Computed values

Formula & Space group & Functional & Bulk modulus [GPa] \\
\hline
TaBO4 (tantalum borate) & I4_1/amd, tetragonal & r²SCAN+rVV10 & 306 \\
hafnium zinc carbide (Hf2Zn2C) & R-3m, rhombohedral & DFT-r2SCAN & 110 \\
TiCoPtGa intermetallic & F-43m, cubic & DFT-r2SCAN & 190 \\
VIrGa & P-62m & MACE-MPA-0 (machine-learned potential) & 190 \\
zinc bismuth phosphide (ZnBiP) & I2_12_12_1, orthorhombic & DFT-HSE06 & 43 \\
B5O3N3 & Cc, monoclinic & DFT-r2SCAN & 82 \\
LaCuGa3 & I4mm & DFT-r2SCAN & 87 \\
VPd15Sn4 & P4/mmm & DFT-r2SCAN & 169 \\
YSb3Se6 & P2_1/m, monoclinic & r²SCAN+rVV10 & 33 \\
V3WMn4 & Pmmm & DFT-r2SCAN & 104 \\
cobalt scandium iodide (CoSc7I12) & R-3, rhombohedral & r²SCAN+rVV10 & 23 \\
V2MnPd9 & P4/mmm & PET-OMat-S (machine-learned potential) & 161 \\
lithium holmium germanide (LiHoGe) & P-62m, hexagonal & DFT-r2SCAN & 66 \\
barium titanium antimonide (Ba4TiSb4) & P4_2/nmc, tetragonal & r²SCAN+rVV10 & 34 \\
FeCo3 & Immm & DFT-r2SCAN & 202 \\
Eu2H3Br & P-3m1 & DFT-r2SCAN & 42 \\